With r2SCAN meta-GGA, we obtain for orthorhombic In3Mg2Sr (space group Cmcm, #63) an average QTAIM charge of Sr of 1.36 e, an average QTAIM charge of Mg of 1.39 e and an average QTAIM charge of In of -1.38 e.

With r2SCAN meta-GGA, we obtain for tetragonal Pd2SrB2C (space group I4/mmm, #139) an average QTAIM charge of Sr of 1.44 e, an average QTAIM charge of Pd of -0.33 e, an average QTAIM charge of B of 0.82 e and an average QTAIM charge of C of -2.43 e.

With r2SCAN+U+rVV10, we obtain for monoclinic ordered Rb0.5Li0.5FeBr4 (space group C2/m, #12) an average QTAIM charge of Rb of 0.88 e, an average QTAIM charge of Li of 0.91 e, an average QTAIM charge of Fe of 1.43 e and an average QTAIM charge of Br of -0.58 e.

Calculations on orthorhombic PdSc3 (space group Immm, #71) with r2SCAN meta-GGA yield an average QTAIM charge of Sc of 0.86 e and an average QTAIM charge of Pd of -2.58 e.

Calculations on monoclinic Sn3NiLa3 (space group C2/m, #12) with r2SCAN meta-GGA yield an average QTAIM charge of La of 1.33 e, an average QTAIM charge of Ni of -0.74 e and an average QTAIM charge of Sn of -1.08 e.

Calculations on tetragonal FeNaI4 (space group I-4, #82) with r2SCAN+U+rVV10 yield an average QTAIM charge of Na of 0.86 e, an average QTAIM charge of Fe of 1.15 e and an average QTAIM charge of I of -0.50 e.

Calculations on tetragonal ordered IrGa0.2Al0.8 (space group P4/mmm, #123) with r2SCAN meta-GGA yield an average QTAIM charge of Ir of -2.01 e, an average QTAIM charge of Ga of 0.90 e and an average QTAIM charge of Al of 2.29 e.

With r2SCAN meta-GGA, we obtain for orthorhombic PdSrGe2 (space group Cmcm, #63) an average QTAIM charge of Sr of 1.40 e, an average QTAIM charge of Pd of -0.79 e and an average QTAIM charge of Ge of -0.30 e.